Cd₄BeSe₂Te₃ [Imm2, No. 44] | r2SCAN+rVV10 | cell volume: 589.6 Å³ | number of atoms in the cell: 20
In3AlP4 [I-42m] | r2SCAN | unit-cell volume (16 atoms): 388.7 Å³